{"compound": "Hg2PF", "space_group": "No. 160", "method": "DFT (PBE)", "volume of the unit cell (hexagonal axes, Z = 3) [Å³]": 299.2}
{"compound": "Pb3SnSe4", "space_group": "No. 166", "method": "r2SCAN meta-GGA", "cell volume (hexagonal axes, Z = 3) [Å³]": 694.2, "volume per atom [Å³]": 28.93}
{"compound": "NaSr7Cu4(AsO4)7(SO4)", "space_group": "Pm", "method": "r2SCAN+U", "volume of the conventional unit cell (Z = 1) [Å³]": 788.8}
{"compound": "HgCdSTe", "space_group": "No. 160", "method": "DFT (PBE)", "conventional cell volume (hexagonal axes, 12 atoms) [Å³]": 373.7, "volume per atom [Å³]": 31.14}
{"compound": "BaAl2", "space_group": "No. 227", "method": "r2SCAN meta-GGA", "cell volume [Å³]": 616.2, "number of atoms in the cell": 24}
{"compound": "Sr2Ni2Zn", "space_group": "No. 166", "method": "r2SCAN+rVV10", "unit-cell volume (hexagonal axes) [Å³]": 400.5, "number of atoms in the cell": 15}
{"compound": "LiAlMnO4", "space_group": "No. 62", "method": "PBE+U", "unit cell volume (Z = 4) [Å³]": 268.8, "volume per atom [Å³]": 9.600}
{"compound": "HfAlC2", "space_group": "P4/mmm", "method": "r2SCAN-L", "unit-cell volume (Z = 1) [Å³]": 45.62}
{"compound": "ThPtIn", "space_group": "No. 189", "method": "r2SCAN meta-GGA", "unit cell volume [Å³]": 209.7, "number of atoms in the cell": 9, "volume per atom [Å³]": 23.30}
{"compound": "Hf2Ga", "space_group": "I4/mcm", "method": "DFT (PBEsol)", "cell volume [Å³]": 231.4, "number of atoms in the cell": 12, "volume per atom [Å³]": 19.28}
{"compound": "PdPt3Se8", "space_group": "No. 148", "method": "HSE06 hybrid DFT", "volume of the conventional unit cell (hexagonal axes) [Å³]": 707.8, "number of formula units Z": 3, "volume per atom [Å³]": 19.66}
{"compound": "TaNbO5", "space_group": "P21/m", "method": "DFT (PBE)", "volume of the conventional unit cell (Z = 2) [Å³]": 199.0}
{"compound": "caesium lithium sulphate", "space_group": "No. 62", "method": "BLYP", "volume of the conventional unit cell [Å³]": 497.8, "number of atoms in the cell": 28}
{"compound": "TaNbP2", "space_group": "No. 123", "method": "TPSS", "unit cell volume [Å³]": 64.53, "number of formula units Z": 1, "volume per atom [Å³]": 16.13}
{"compound": "CCOC", "space_group": "No. 139", "method": "r2SCAN+rVV10", "unit cell volume (Z = 2) [Å³]": 220.1}
{"compound": "NdPt3Be2", "space_group": "No. 191", "method": "r2SCAN+rVV10", "unit cell volume (Z = 1) [Å³]": 91.14, "volume per atom [Å³]": 15.19}
{"compound": "Fe3NiB2", "space_group": "Fmm2", "method": "SevenNet-l3i5 (machine-learned potential)", "volume of the conventional unit cell [Å³]": 215.4, "number of atoms in the cell": 24, "volume per atom [Å³]": 8.974}
{"compound": "PdPtCuZn", "space_group": "No. 139", "method": "r2SCAN+rVV10", "volume of the unit cell [Å³]": 214.7, "number of atoms in the cell": 16, "volume per atom [Å³]": 13.42}
{"compound": "ZnTeO4", "space_group": "P2/c", "method": "DFT (PBEsol)", "unit cell volume [Å³]": 134.3, "number of formula units Z": 2}
{"compound": "Cu2InGaTe4", "space_group": "I-42m", "method": "SCAN", "unit cell volume [Å³]": 451.0, "number of atoms in the cell": 16, "volume per atom [Å³]": 28.19}
{"compound": "Ba2InAsO6", "space_group": "No. 225", "method": "SevenNet-0 (machine-learned potential)", "conventional cell volume [Å³]": 552.5, "number of atoms in the cell": 40}
{"compound": "VWMoMn", "space_group": "No. 131", "method": "r2SCAN meta-GGA", "unit cell volume (Z = 2) [Å³]": 110.9}
{"compound": "ZnY2O4", "space_group": "No. 227", "method": "r2SCAN meta-GGA", "unit cell volume [Å³]": 795.1, "number of atoms in the cell": 56}
{"compound": "MnCoSn4", "space_group": "No. 97", "method": "r2SCAN meta-GGA", "unit cell volume [Å³]": 233.9, "number of formula units Z": 2}
{"compound": "MnCo5", "space_group": "No. 123", "method": "PET-OMat-S (machine-learned potential)", "volume of the unit cell [Å³]": 64.99, "number of atoms in the cell": 6}
{"compound": "SrNa2SeS", "space_group": "No. 12", "method": "BEEF-vdW", "unit cell volume [Å³]": 539.5, "number of formula units Z": 4}
{"compound": "Hf3GeSi2N8", "space_group": "No. 6", "method": "PET-OMAD-S (machine-learned potential)", "unit-cell volume [Å³]": 186.6, "number of atoms in the cell": 14, "volume per atom [Å³]": 13.33}
{"compound": "Ba3AlO4F", "space_group": "No. 140", "method": "HSE06 hybrid DFT", "cell volume V [Å³]": 599.9, "number of atoms in the cell": 36}
{"compound": "CaF2", "space_group": "Fm-3m", "method": "DFT (PBEsol)", "conventional cell volume [Å³]": 159.8, "number of formula units Z": 4, "volume per atom [Å³]": 13.32}
{"compound": "cubic perovskite lead hafnium oxide", "method": "PBE+U", "unit cell volume (Z = 1) [Å³]": 71.60}
{"compound": "SrCa3Au8Al4", "space_group": "No. 44", "method": "PET-OMat-S (machine-learned potential)", "cell volume V [Å³]": 712.6, "number of formula units Z": 2, "volume per atom [Å³]": 22.27}
{"compound": "CmBO3", "space_group": "P21/m", "method": "HSE06 hybrid DFT", "cell volume V [Å³]": 121.4, "number of atoms in the cell": 10, "volume per atom [Å³]": 12.14}